Simulation summary

strontium platinum silicide SrPt3Si2 (P6/mmm) by GGA-PBEsol → Hill-averaged shear modulus GH 53.85 GPa, polycrystalline Young's modulus (Hill) 144.6 GPa, C11 188.8 GPa, C12 98.45 GPa, C13 142.5 GPa, C33 313.4 GPa
Au2In3 (P-3m1) by PET-OMat-S (machine-learned potential) → Hill-averaged shear modulus GH 7.78 GPa, polycrystalline Young's modulus (Hill) 22.18 GPa, C11 65.07 GPa, C12 43.76 GPa, C13 41.76 GPa, C33 64.94 GPa
intermetallic MoNiCu2 (P4mm) by MACE-MPA-0 (machine-learned potential) → Hill-averaged shear modulus GH 58.29 GPa, polycrystalline Young's modulus (Hill) 157.0 GPa, C11 255.6 GPa, C12 120.8 GPa, C13 142.0 GPa, C33 216.7 GPa
Na2YAgIBr5 (P1) by HSE06 hybrid DFT → Hill-averaged shear modulus GH 4.68 GPa, polycrystalline Young's modulus (Hill) 12.46 GPa, highest phonon frequency at q = 0 for the cell used in the calculation 196.3 cm-1, Poisson's ratio (Hill) 0.332, longitudinal acoustic velocity (polycrystalline average) 2.217 km s⁻¹, polycrystalline transverse sound velocity 1.113 km s⁻¹
cesium sodium scandium hydride Cs2NaScH6 (Fm-3m) by PET-MAD-S 1.6+D3(BJ) (machine-learned potential) → Hill-averaged shear modulus GH 17.40 GPa, polycrystalline Young's modulus (Hill) 40.84 GPa, C11 37.91 GPa, C12 12.34 GPa, C44 21.38 GPa, Poisson's ratio (Hill) 0.174
LaNi3PtAl6 (Amm2) by SevenNet-0 (machine-learned potential) → Hill-averaged shear modulus GH 35.48 GPa, polycrystalline Young's modulus (Hill) 97.55 GPa, Poisson's ratio (Hill) 0.375, longitudinal acoustic velocity (polycrystalline average) 5.248 km s⁻¹, polycrystalline transverse sound velocity 2.350 km s⁻¹, elastic-constant Debye temperature TD 314.6 K
InBN2 (P-4m2) by PET-MAD-S 1.6 (machine-learned potential) → Hill-averaged shear modulus GH 100.6 GPa, polycrystalline Young's modulus (Hill) 262.0 GPa, C11 386.7 GPa, C12 72.41 GPa, C13 164.7 GPa, C33 445.6 GPa
Sn2Pb4SeTe5 (P3m1) by MACE-MPA-0 (machine-learned potential) → Hill-averaged shear modulus GH 18.83 GPa, polycrystalline Young's modulus (Hill) 48.16 GPa, C11 61.97 GPa, C12 21.24 GPa, C13 27.47 GPa, C33 50.47 GPa
intermetallic Ta3NbMo3Pt (Pmmm) by MACE-MPA-0 (machine-learned potential) → Hill-averaged shear modulus GH 89.09 GPa, polycrystalline Young's modulus (Hill) 239.6 GPa, highest phonon frequency at q = 0 for the cell used in the calculation 237.2 cm-1, mixing energy relative to Nb4Mo3Pt and Ta4Mo3Pt in the Pmmm structure 1.948 meV atom⁻¹, Poisson's ratio (Hill) 0.345, longitudinal acoustic velocity (polycrystalline average) 5.227 km s⁻¹
CoFeMn2Ba2P4 (C222) by PET-OMat-S (machine-learned potential) → Hill-averaged shear modulus GH 44.71 GPa, polycrystalline Young's modulus (Hill) 110.4 GPa, highest phonon frequency at q = 0 for the cell used in the calculation 399.0 cm-1, mixing energy relative to BaMnCoP2 and BaMnFeP2 in the I-4m2 structure -0.616 meV atom⁻¹, Poisson's ratio (Hill) 0.235, longitudinal acoustic velocity (polycrystalline average) 4.799 km s⁻¹
barium tin nitride Ba3SnN (P63/mmc) by PET-OMAD-S (machine-learned potential) → Hill-averaged shear modulus GH 6.35 GPa, polycrystalline Young's modulus (Hill) 17.30 GPa, C11 37.43 GPa, C12 13.36 GPa, C13 6.49 GPa, C33 62.12 GPa
cesium lanthanum lead fluoride CsLaPbF6 (P321), P3 order with 40% unlike pairs by PET-MAD-S 1.6 (machine-learned potential) → Hill-averaged shear modulus GH 22.71 GPa, polycrystalline Young's modulus (Hill) 59.15 GPa, highest phonon frequency at q = 0 for the cell used in the calculation 412.6 cm-1, ΔE relative to the P3 ordered structure (60% unlike pairs) 5.624 meV atom⁻¹, Poisson's ratio (Hill) 0.302, longitudinal acoustic velocity (polycrystalline average) 3.561 km s⁻¹